According to r2SCAN, BiLi2Na11 [P4/mmm, No. 123] has a width of the spectral range with hyperbolic behavior of 0.00 eV, a chroma of 3, a CIE L* of 93, a red–green coordinate a* of 0.00, a yellowness (b*) of 3 and a plasma energy (minimum over polarisation directions) of 3.37 eV.

At the r2SCAN level, CuHf4Si4 [C2/m, No. 12] shows a width of the spectral range with hyperbolic behavior of 0.00 eV, a chroma of 2, a CIE L* of 75, a red–green coordinate a* of 0.00, a yellowness (b*) of 2 and a plasma energy (minimum over polarisation directions) of 3.19 eV.